Simulation summary

Q: What does r2SCAN give for Al2Ca3N4 (C2/c)?
A: The shear modulus is 75.8 GPa, the Young's modulus is 188 GPa, the Poisson ratio is 0.24, the density is 3.21 g/cm³, the hydrostatic bulk modulus is 120 GPa and the universal anisotropy index is 0.48.
In experiments on Al2Ca3N4 (monoclinic, second polymorph), the density is 3.166 g/cm³ (single crystal, calculated from X-ray cell).

Task: estimate the r2SCAN result for CoLa6Mg2Ni (I4/m).
Answer: shear modulus 7.8 GPa, Young's modulus 21.9 GPa, Poisson ratio 0.40, density 5.15 g/cm³, hydrostatic bulk modulus 36.1 GPa and universal anisotropy index 1.0

Task: estimate the r2SCAN result for Co4Si7Ti4 (I4/mmm).
Answer: shear modulus 133 GPa and Young's modulus 325 GPa

Q: What does r2SCAN give for CsAsF4 (cesium tetrafluoroarsenite) (P21)?
A: The shear modulus is 6 GPa and the Young's modulus is 16 GPa.

Task: estimate the r2SCAN result for AuPd2Ti2 (Cmcm).
Answer: shear modulus 57.1 GPa, Young's modulus 154 GPa, Poisson ratio 0.35, density 10.6 g/cm³, hydrostatic bulk modulus 167 GPa and universal anisotropy index 0.63

Task: estimate the r2SCAN result for AsFe2LaN (Cmcm).
Answer: shear modulus 69.2 GPa, Young's modulus 175 GPa, Poisson ratio 0.26, density 7.29 g/cm³, hydrostatic bulk modulus 122 GPa and universal anisotropy index 0.32

Task: estimate the r2SCAN result for B3IrMo3 (Cmcm).
Answer: shear modulus 175 GPa, Young's modulus 444 GPa, Poisson ratio 0.27, density 11 g/cm³, hydrostatic bulk modulus 324 GPa and universal anisotropy index 0.22

Task: estimate the r2SCAN result for Cu3Ni4V (I4/mmm).
Answer: shear modulus 78.6 GPa, Young's modulus 209 GPa, Poisson ratio 0.33, density 8.95 g/cm³, hydrostatic bulk modulus 203 GPa and universal anisotropy index 1.4